Calculated properties

formula; space group; functional; volume V after geometry optimisation with a machine-learned force field [A^3/atom]; E_f (MLIP energies, MLIP-relaxed geometries) [eV atom⁻¹]; ΔE_MLIP vs. competing phases (all phases MLIP-relaxed) [meV/atom]
Cu3P2; No. 63; the learned potential PET-MAD, at its own relaxed structure and not DFT's; 13.84; -0.048; 65
KBeVS3; No. 194; the learned potential PET-OMATPES, at its own relaxed structure and not DFT's; 20.56; -1.126; 197